| Crystal | Symmetry | Method | Result |
|---|---|---|---|
| rock salt columbium carbide | #225 | rSCAN | volume of the conventional unit cell (8 atoms) 89.23 Å³ |
| tetragonal Zn₂Ge₃P₄ | #141 | r2SCAN | volume of the conventional unit cell 729.4 Å³; number of atoms in the cell 36 |
| triclinic AlCsGe₃O₈ | #2 | r²SCAN+rVV10 | volume of the conventional unit cell (78 atoms) 1066 Å³ |
| MnNi | P4/mmm | optB88-vdW | volume of the conventional unit cell (Z = 1) 23.16 Å³ |
| rhombohedral In₂Zr₃ | #166 | PET-OMat-S (machine-learned potential) | volume of the conventional unit cell (hexagonal axes, Z = 3) 341.1 Å³ |
| rhombohedral Al₄LiNa₁₁F₂₄ | #148 | r2SCAN | volume of the conventional unit cell (hexagonal axes, 120 atoms) 1366 Å³; volume per atom 11.38 Å³ |
| orthorhombic PbBF₅ | #31 | PBEsol | volume of the conventional unit cell (14 atoms) 171.8 Å³; volume per atom 12.27 Å³ |
| CrSn2TaO8 | Immm | r²SCAN+rVV10 | volume of the conventional unit cell 547.2 Å³; number of atoms in the cell 48 |
| monoclinic C₁₀H₂₀Br₂GeS₄ | #13 | r²SCAN+rVV10 | volume of the conventional unit cell (Z = 2) 829.5 Å³ |
| rhombohedral AlInCdO₄ | #160 | PET-OMAD-S (machine-learned potential) | volume of the conventional unit cell (hexagonal axes) 257.2 Å³; number of atoms in the cell 21 |
| orthorhombic FeMnAg₂O₃ | #19 | PBE+U | volume of the conventional unit cell 434.8 Å³; number of formula units Z 4 |
| monoclinic Ru₂Cu₂O₅ | #4 | r2SCAN | volume of the conventional unit cell (Z = 8) 780.5 Å³; volume per atom 10.84 Å³ |
| trigonal In₄NP₃ | #156 | LDA | volume of the conventional unit cell 176.5 Å³; number of atoms in the cell 8 |
| KCu3O4 | P4/mmm | r²SCAN+U | volume of the conventional unit cell 115.4 Å³; number of atoms in the cell 8 |
| rock-salt MgS | Fm-3m | PET-OMAD-S (machine-learned potential) | volume of the conventional unit cell 138.8 Å³; number of formula units Z 4 |
| MgGeO3 | Cm | SevenNet-0 (machine-learned potential) | volume of the conventional unit cell 225.4 Å³; number of formula units Z 4; volume per atom 11.27 Å³ |